DFT results

monoclinic Sn4In3Ca2 (C2/m, #12) by DFT-r2SCAN -> elastic tensor component C44 17.3 GPa, elastic tensor component C55 19.5 GPa, elastic tensor component C66 26.5 GPa, elastic tensor component C15 -3.7 GPa, elastic tensor component C25 -3.8 GPa, elastic tensor component C35 -1.2 GPa
rhombohedral ZrNaS2 (R-3m, #166) by DFT-r2SCAN -> elastic tensor component C11 139 GPa, elastic tensor component C12 37.2 GPa, elastic tensor component C13 35.4 GPa, elastic tensor component C33 99.2 GPa, elastic tensor component C44 39.8 GPa, elastic tensor component C14 15.4 GPa
triclinic Au2BaF12 (P1, #1) by r2SCAN+rVV10 -> elastic tensor component C24 -0.1 GPa, elastic tensor component C25 -1.2 GPa, elastic tensor component C26 0.0 GPa, elastic tensor component C34 -2.2 GPa, elastic tensor component C35 -0.1 GPa, elastic tensor component C36 -0.8 GPa
monoclinic PdCoZr2 (C2/m, #12) by DFT-r2SCAN -> elastic tensor component C44 41.7 GPa, elastic tensor component C55 41.0 GPa, elastic tensor component C66 35.7 GPa, elastic tensor component C15 -0.7 GPa, elastic tensor component C25 -2.0 GPa, elastic tensor component C35 3.4 GPa